Computed values

With DFT-LDA, we obtain for Ga4AlN5 (space group #160) (remark: doubtful: it includes the strain energy of another functional's geometry) a formation energy per atom of -1.0 eV/atom.

Calculations on TiRu3CN3 (space group #156) with MACE-MPA-0 (machine-learned potential) yield a formation energy per atom of 0.0 eV/atom.

Calculations on C12H8MnN6O5 (space group #2) with r2SCAN+rVV10 yield a formation energy per atom of -0.3 eV/atom.

With r2SCAN+rVV10, we obtain for Au3Sb2Te2 (space group #2) a formation energy per atom of 0.0 eV/atom.

With r²SCAN, we obtain for Cu6InSn (space group P-6m2) a formation energy per atom of 0.0 eV/atom.

Calculations on Ge3Sb2SeTe5 (space group #160) with DFT-LDA yield a formation energy per atom of -0.1 eV/atom.

Calculations on testibiopalladite (PdSbTe) with r2SCAN+rVV10 yield a formation energy per atom of -0.4 eV/atom.

Calculations on CaAl2TaS6 (space group #2) with r²SCAN yield a formation energy per atom of -1.5 eV/atom.

With r²SCAN, we obtain for Pr7Pt3 (space group #186) a formation energy per atom of -0.8 eV/atom.

Calculations on RhPdAs (space group F-43m) with r²SCAN yield a formation energy per atom of -0.4 eV/atom.

Calculations on SnGe4O9 (space group #5) with MACE-MPA-0 (machine-learned potential) yield a formation energy per atom of -1.7 eV/atom.

With r²SCAN, we obtain for V6CoGa (space group Pm-3) a formation energy per atom of -0.2 eV/atom.